- Zr₃SSe₃Te₂ (P3m1): rVV10 volume of the conventional unit cell (Z = 1) 245.7 Å³
- KLa₃Te₄ (I4/mmm): r2SCAN+rVV10 unit cell volume (16 atoms) 556.8 Å³
- ZrV₆P₄ (P6̄m2): r²SCAN unit-cell volume (Z = 1) 149.9 Å³
- cubic perovskite BaPbO₃: r²SCAN unit-cell volume (5 atoms) 79.05 Å³, volume per atom 15.81 Å³
- Hf₂GeSb (Cmcm): r²SCAN unit cell volume 332.0 Å³, number of formula units Z 4
- beta-cristobalite SiO₂ (I4̄2d): BKS (force field) (remark: doubtful) unit cell volume 203.1 Å³, number of atoms in the cell 12
- FeScAlCrTe6 (P21): r2SCAN+rVV10 volume of the conventional unit cell 600.2 Å³, number of formula units Z 2
- elpasolite Cs₂AgSbCl₆: PBEsol+D3(BJ) unit cell volume (Z = 4) 1135 Å³
- MnRhIr (P4/mmm): r²SCAN volume of the unit cell 327.1 Å³, number of atoms in the cell 24
- HfNbCS (P6₃mc): PBEsol volume of the conventional unit cell (8 atoms) 111.1 Å³, volume per atom 13.88 Å³
- Ba₄Bi₂O (I4mm): mBEEF cell volume V (14 atoms) 533.3 Å³
- CuRhF₆ (R3̄): PBEsol unit cell volume (hexagonal axes) 283.0 Å³, number of formula units Z 3
- Sc₅MgAu₆ (Immm): r2SCAN+rVV10 volume of the conventional unit cell (Z = 2) 453.4 Å³
- PdSe2 (Pa-3): rev-vdW-DF2 cell volume (12 atoms) 241.4 Å³
- BaV₆O₁₆ (Amm2): PBE+U unit-cell volume (46 atoms) 547.4 Å³
- InGaWO₆ (P4̄2₁m): r2SCAN+rVV10 volume of the unit cell 202.2 Å³, number of atoms in the cell 18
- Ge3Sn (P-4m2): PBE unit cell volume 107.5 Å³, number of formula units Z 1
- Sb₂O₃F₃ (R32): r²SCAN unit cell volume (hexagonal axes) 346.6 Å³, number of formula units Z 3
- Cs₂AgSbI₆ (P4/mmm): PBE+D3(BJ) unit cell volume (Z = 1) 435.0 Å³, volume per atom 43.50 Å³
- AgLiNb₂O₆ (R3): SevenNet-0 (machine-learned potential) unit cell volume (hexagonal axes, 30 atoms) 366.7 Å³
- tetragonal LiInO₂: MACE-MPA-0 (machine-learned potential) unit cell volume 181.6 Å³, number of formula units Z 4, volume per atom 11.35 Å³
- CaSnAs₂ (I4̄2d): HSEsol unit cell volume 459.2 Å³, number of atoms in the cell 16
- PbSn₂Mg₂Te₅ (I4mm): LDA volume of the unit cell (Z = 2) 588.0 Å³
- AlN (Fm3̄m): PET-OMAD-S (machine-learned potential) volume of the unit cell 66.28 Å³, number of formula units Z 4
- RePdP₂ (Pnma): r2SCAN+rVV10 cell volume (Z = 4) 249.3 Å³
- Ti₂NbSn (P4₂/mmc): PBEsol conventional cell volume 141.2 Å³, number of atoms in the cell 8, volume per atom 17.65 Å³
- Pt₅Ge (C2/m): HSE03 unit cell volume 182.7 Å³, number of atoms in the cell 12
- ReAuGa₂ (Pmma): PBEsol unit-cell volume (8 atoms) 126.5 Å³
- Sr₃Sn₂MoO₉ (C2/m): r2SCAN+U unit-cell volume 398.7 Å³, number of atoms in the cell 30
- MgAl2Se4 (Aem2): MACE-MPA-0 (machine-learned potential) cell volume V (28 atoms) 731.4 Å³
- HfTa₃Se₅O₃ (Pmm2): SevenNet-l3i5 (machine-learned potential) volume of the conventional unit cell (12 atoms) 242.9 Å³
- LaSc₃Se₆ (P2₁/m): HSE06 unit cell volume 482.6 Å³, number of formula units Z 2, volume per atom 24.13 Å³